Computed values

1. tetragonal Cs2TaI2Br4 [I4/mmm]: r2SCAN+rVV10 energy separation between the spin-up and spin-down valence band maxima 1.83 eV, opposite-spin conduction band edge above the CBM 0.40 eV
2. monoclinic K2CaNpSe4 [P2/m]: r2SCAN+rVV10 energy separation between the spin-up and spin-down valence band maxima 0.33 eV, opposite-spin conduction band edge above the CBM 0.85 eV
3. trigonal RbNiCr2O8 [P-3]: r2SCAN+U energy separation between the spin-up and spin-down valence band maxima 0.30 eV, opposite-spin conduction band edge above the CBM 1.37 eV
4. trigonal KCdPuBr6 [P-31c]: r2SCAN+U energy separation between the spin-up and spin-down valence band maxima 1.04 eV, opposite-spin conduction band edge above the CBM 1.15 eV
5. Fe2OsCl8 [P1]: r2SCAN+U+rVV10 energy separation between the spin-up and spin-down valence band maxima 0.22 eV, opposite-spin conduction band edge above the CBM 2.08 eV
6. triclinic Cr2Ti3Sb(PO4)6 [P1]: r2SCAN+U energy separation between the spin-up and spin-down valence band maxima 0.01 eV, opposite-spin conduction band edge above the CBM 0.02 eV
7. Ag2(HF)2(HF2)F2 [C2/c]: DFT-r2SCAN energy separation between the spin-up and spin-down valence band maxima 0.30 eV, opposite-spin conduction band edge above the CBM 3.15 eV